Simulation summary

compound	space group	theory	self-trapped electron level depth [eV]	energy gain on self-trapping of an excess electron [eV]
LiGeTaO₅	C2/c	DFT-r2SCAN	1.66	0.70